crystal, symmetry, case, functional, remark, result
TlGa3I8, C2/m, -, r2SCAN+rVV10, -, cell volume per atom 43 Å^3/atom
UFeH6, #12, -, r2SCAN, -, formation enthalpy -0.2 eV per atom
Rb3Ta3O6(BO3)2, #189, -, r2SCAN, -, in-plane electron effective mass m*ab 0.86 m_e; electron effective mass me* along the c direction 0.39 m_e
Y2TiMoO8, #82, -, r2SCAN, -, hydrostatic pressure coefficient of the energy gap 7.8 meV/GPa; calculated band-gap deformation potential dE_g/d ln V -1.14 eV; calculated volume deformation potential of the minimum direct band gap -1.75 eV; bulk modulus −V(∂P/∂V) 145 GPa
SrAg3, P63/mmc, -, r2SCAN, -, formation enthalpy -0.2 eV per atom
Cu2InGaSe4, #82, -, GW (G₀W₀@r2SCAN), -, calculated E_gap 2.0 eV
MgSb4O8, #2, fixed MgBi4O8 cell, r2SCANh, -, calculated lowest direct band-gap energy E_dir 2.797 eV; 50th-percentile optical transition energy 6.383 eV
Ca2Rh2As, #15, -, r2SCAN, -, imaginary part of the interband dielectric function at 3 eV 11; imaginary part of the interband dielectric function at 5 eV 5.3
Te2O3F2, #2, -, r2SCAN+rVV10, without LO-TO splitting, top zone-centre optical mode 733 cm⁻¹
MnP-type rhodium monogermanide, -, -, r2SCAN, -, high-energy cut-off of the phonon spectrum 32 meV
K2LaPuO4, P2/m, -, r2SCAN+U, -, formation enthalpy -2.9 eV per atom
Ir2O5, C2/c, -, r2SCAN, -, electronic density of states N(EF) with SO coupling 0.44 per eV per atom; cohesive energy Ec including the spin-orbit interaction 4.64 eV per atom